Calculations on La3LuO6 in P3m1 with SevenNet-0 (machine-learned potential) yield a unit cell volume of 156.4 Å³ and a number of formula units Z of 1.
Calculations on MgNbF7 in Imma with DFT-r2SCAN yield a conventional cell volume of 578.2 Å³, a number of atoms in the cell of 36 and a volume per atom of 16.06 Å³.
Calculations on Ag9ZnAl2 in P4/mmm with DFT-r2SCAN yield a cell volume (Z = 1) of 199.2 Å³.
With DFT-PBEsol, we obtain for SrFeOsO6 in P312 (remark: doubtful) a conventional cell volume (9 atoms) of 116.1 Å³.